Computed values

As$_6$BIn$_5$ (space group No. 6) | MS2 | 589 nm reflectivity: 37.83 % | RI at 589 nm: 3.843 | optical constant k at λ = 589 nm: 1.127 | RI at 193 nm: 1.147 | optical constant k at λ = 193 nm: 2.433
AuCdCs$_6$ (space group No. 38) | r²SCAN+rVV10 | mean atomic volume: 76.8 A^3/atom
AsCsN$_2$ (space group No. 227) | DFT-LDA (remark: doubtful: the gap is so narrow that the bands may be inverted) | effective mass of electrons: 0.21 m_e
GeLi$_2$S$_3$ (space group No. 36) | r²SCAN+SOC | r2SCAN E$_g$ w/ SOC: 2.81 eV
Al3N2P (space group I-4m2), on the lattice of Ga3N2P | r2SCAN meta-GGA | average nearest-neighbor distance ⟨d$_{NN}$⟩: 2.040 Å | mean bond length between the Al site and its 4 nearest neighbours: 2.095 Å
Cu2MoSe4, W substituting for Mo in a sheet, 1 in 4 | HSE12s | IP: 5.98 eV
tetragonal BaSr2CaO4 (space group P4/mmm) | GGA-PBEsol | mean atomic volume: 17.3 A^3/atom
beta-GaSe, absolute temperature 600 K | r²SCAN+rVV10 | frequency ω at which the normalized cumulative κ$_L$ reaches 50%: 49 1/cm | frequency ω at which the normalized cumulative κ$_L$ reaches 90%: 101 1/cm
CdHg$_3$S$_4$ (space group No. 215) | r²SCAN+rVV10 | K$_0$: 62 GPa
Al$_2$BaO$_6$Ti (space group No. 148) | GGA-PBEsol | effective mass of electrons: 2.27 m_e
MnPuRbSe$_3$ (space group No. 11) | r²SCAN+rVV10 | DOS effective mass m$_d$* of the conduction band: 14 m_e | 300 K effective density of conduction-band states N$_C$: 1.3e+21 cm⁻³ | energy of the next same-spin conduction band above the lowest conduction band: 0.00 eV | hole mass: 1.4 m_e | DOS effective mass m*$_{DOS}$ (holes): 3.4 m_e | effective DOS N$_v$ (T = 300 K): 1.6e+20 cm⁻³
BaLiO$_4$P (space group No. 159) | r2SCAN meta-GGA | K$_0$: 74 GPa
CdUTiO6 (space group P-31c) | r2SCAN meta-GGA | m$_e$* (∥ ab): 24 m_e
Ca$_2$Pb (space group No. 62), absolute temperature 600 K | r2SCAN meta-GGA | κ$_{lat}$: 0.67 W/m-K | phonon thermal conductivity of the isotopically pure crystal: 0.67 W/m-K | lattice thermal conductivity κ$_L$ for 100 nm grains: 0.57 W/m-K | lattice contribution to the thermal diffusivity: 0.53 mm²/s | volumetric heat capacity at constant volume: 1.26 MJ/(m³ K) | heat-capacity-weighted phonon–phonon linewidth in per cent of frequency: 5.9
La2Cu3SnGe4 (space group P-4m2) | r2SCAN meta-GGA | real part of the relative permittivity at 633 nm: -2.3 | optical dielectric constant (imaginary part, 633 nm): 25
YAlS3 (space group R-3) | r2SCAN meta-GGA | convex hull distance ΔE$_{hull}$: 108 meV/atom | cohesive energy E$_c$: 5.05 eV per atom | ρ$_{calc}$: 3.33 g/cm^3